{"formula": "monoclinic NaLi5B2N4", "sg": "P2/m", "xc": "the RPA on formation and cohesion (on PBEsol's orbitals)", "RPA cohesive energy [eV per atom]": 4.06, "compound formation energy from RPA total energies [eV per atom]": -0.84}